{"compound": "Al1 Na1 S2", "space_group": "R3m", "method": "PET-MAD-S 1.6 (machine-learned potential)", "cell volume (hexagonal axes) [Å³]": 235.9, "number of atoms in the cell": 12}
{"compound": "Pu1 Tl3", "space_group": "Pm-3m", "method": "HSE06 hybrid DFT", "cell volume (4 atoms) [Å³]": 108.4, "volume per atom [Å³]": 27.11}